Mg2GeSe4 (space group Fd-3m) by PBEsol -> shear modulus (Hill average) 22.16 GPa, Young's modulus (Hill average) 59.10 GPa, elastic constant C11 81.54 GPa, elastic constant C12 48.03 GPa, elastic constant C44 26.71 GPa, Poisson's ratio (Hill average) 0.334
Zr3C2O (space group C2/m) by SevenNet-0 (machine-learned potential) -> shear modulus (Hill average) 103.3 GPa, Young's modulus (Hill average) 267.0 GPa, Poisson's ratio (Hill average) 0.293, longitudinal speed of sound in a polycrystal 7.243 km/s, transverse speed of sound in a polycrystal 3.920 km/s, elastic Debye temperature 555.0 K
silicon ditelluride (SiTe2) (space group I-42d) by PBEsol -> shear modulus (Hill average) 9.81 GPa, Young's modulus (Hill average) 24.71 GPa, elastic constant C11 35.14 GPa, elastic constant C12 -2.24 GPa, elastic constant C13 17.59 GPa, elastic constant C33 25.40 GPa
Ni3PdRu3Fe7 (space group P4mm) by PET-OMat-S (machine-learned potential) -> shear modulus (Hill average) 86.79 GPa, Young's modulus (Hill average) 216.3 GPa, elastic constant C11 286.3 GPa, elastic constant C12 24.57 GPa, elastic constant C13 112.5 GPa, elastic constant C33 206.3 GPa
Sn4AgCo2 (space group R-3m) by PET-OMat-S (machine-learned potential) -> shear modulus (Hill average) 32.59 GPa, Young's modulus (Hill average) 86.16 GPa, elastic constant C11 122.5 GPa, elastic constant C12 62.55 GPa, elastic constant C13 54.24 GPa, elastic constant C33 138.2 GPa
Mn2SiSe4 (space group Cmmm) by HSE06 -> shear modulus (Hill average) 33.99 GPa, Young's modulus (Hill average) 84.49 GPa, largest spin moment on one atom 4.522 μB, Poisson's ratio (Hill average) 0.243, longitudinal speed of sound in a polycrystal 4.513 km/s, transverse speed of sound in a polycrystal 2.630 km/s
α-osmium tetraphosphide by PET-OMAD-S (machine-learned potential) -> shear modulus (Hill average) 101.2 GPa, Young's modulus (Hill average) 251.2 GPa, Poisson's ratio (Hill average) 0.241, longitudinal speed of sound in a polycrystal 6.590 km/s, transverse speed of sound in a polycrystal 3.849 km/s, elastic Debye temperature 512.2 K
Hf4VCN4 (space group I4mm) by MACE-MPA-0 (machine-learned potential) -> shear modulus (Hill average) 138.4 GPa, Young's modulus (Hill average) 354.4 GPa, elastic constant C11 468.8 GPa, elastic constant C12 167.3 GPa, elastic constant C13 163.8 GPa, elastic constant C33 494.5 GPa
GaIn2BP4 (space group I-42m), cell parameters taken from In2GaBAs4 by r2SCAN -> shear modulus (Hill average) 44.72 GPa, Young's modulus (Hill average) 103.1 GPa, elastic constant C11 93.19 GPa, elastic constant C12 23.13 GPa, elastic constant C13 27.32 GPa
SrAsH (space group P21/m) by PET-OMat-S (machine-learned potential) -> shear modulus (Hill average) 18.90 GPa, Young's modulus (Hill average) 47.52 GPa, Poisson's ratio (Hill average) 0.257, longitudinal speed of sound in a polycrystal 3.796 km/s, transverse speed of sound in a polycrystal 2.171 km/s, elastic Debye temperature 254.1 K
BiScBa2O6 (space group R-3) by HSE06 (remark: doubtful: the cell is unstable against strain in DFT) -> shear modulus (Hill average) 88.69 GPa, Young's modulus (Hill average) 219.6 GPa, elastic constant C11 257.6 GPa, elastic constant C12 80.60 GPa, elastic constant C13 80.88 GPa, elastic constant C33 257.0 GPa
SnCd2LaGe (space group I4mm) by PET-OMat-S (machine-learned potential) -> shear modulus (Hill average) 14.41 GPa, Young's modulus (Hill average) 39.85 GPa, elastic constant C11 90.63 GPa, elastic constant C12 40.32 GPa, elastic constant C13 42.66 GPa, elastic constant C33 79.70 GPa